Calculated properties

Compound, Symmetry, System, Theory, Remark, Result
kesterite Ag₂Se₄SiZn, -, "H in an interstitial position (Hᵢ), in the growth that favours it most", r2SCAN with HSE06 band edges, -, ΔE_f(q = +1) with the Fermi energy at the VBM 0.60 eV; ΔE_f(q = 0) with the Fermi energy at the VBM 2.45 eV; ΔE_f(q = -1) with the Fermi energy at the VBM 3.15 eV
BeMgP₄Sn₂, No. 82, "P monovacancy (V_P), in the growth that favours it most", r2SCAN with HSE06 band edges, -, ΔE_f(q = +1) with the Fermi energy at the VBM 1.01 eV; ΔE_f(q = 0) with the Fermi energy at the VBM 1.56 eV; ΔE_f(q = -1) with the Fermi energy at the VBM 2.52 eV
CaFe2O4-type O₄Sc₂Sr, -, "N-on-O substitution (N_O), site 4c at 0.29 0.25 0.84, in the growth that favours it most", r2SCAN with HSE06 band edges, -, ΔE_f(q = +1) with the Fermi energy at the VBM 1.32 eV; ΔE_f(q = 0) with the Fermi energy at the VBM 2.27 eV; ΔE_f(q = -1) with the Fermi energy at the VBM 4.18 eV
GaLa₃O₆, No. 36, "Cr-on-Ga substitution (Cr_Ga), in the growth that favours it most", r2SCAN with HSE06 band edges, -, ΔE_f(q = +3) with the Fermi energy at the VBM -5.27 eV; ΔE_f(q = +2) with the Fermi energy at the VBM -4.00 eV; ΔE_f(q = +1) with the Fermi energy at the VBM -2.13 eV; ΔE_f(q = 0) with the Fermi energy at the VBM 1.30 eV; ΔE_f(q = -1) with the Fermi energy at the VBM 5.31 eV; ΔE_f(q = -2) with the Fermi energy at the VBM 9.80 eV
BaV8O21, P-1, "V vacancy, site 2i at 0.46 0.18 0.08, in the growth that favours it most", r2SCAN with HSE06 band edges, further charges may be stable, ΔE_f(q = +1) with the Fermi energy at the VBM 4.33 eV; ΔE_f(q = 0) with the Fermi energy at the VBM 5.19 eV; ΔE_f(q = -1) with the Fermi energy at the VBM 5.88 eV; ΔE_f(q = -2) with the Fermi energy at the VBM 8.58 eV; ΔE_f(q = -3) with the Fermi energy at the VBM 11.23 eV; ΔE_f(q = -4) with the Fermi energy at the VBM 13.64 eV
InAsS3, Cmc21, "interstitial H, in the growth that favours it most", r2SCAN+rVV10 with HSE06 band edges, -, ΔE_f(q = +1) with the Fermi energy at the VBM 0.13 eV; ΔE_f(q = 0) with the Fermi energy at the VBM 1.56 eV; ΔE_f(q = -1) with the Fermi energy at the VBM 2.02 eV
Cu₂InO₄Sc, No. 164, "Mg-on-In substitution (Mg_In), in the growth that favours it most", r2SCAN with HSE06 band edges, further charges may be stable, ΔE_f(q = -1) with the Fermi energy at the VBM 1.00 eV
Pr₂(HPO₃)₃·H₂O, No. 14, "Mg-on-Pr substitution (Mg_Pr), site 4e at 0.32 0.08 0.27, in equilibrium with the phases into which the crystal would decompose", r2SCAN with HSE06 band edges, further charges may be stable, ΔE_f(q = +1) with the Fermi energy at the VBM 4.14 eV; ΔE_f(q = 0) with the Fermi energy at the VBM 3.35 eV; ΔE_f(q = -1) with the Fermi energy at the VBM 5.10 eV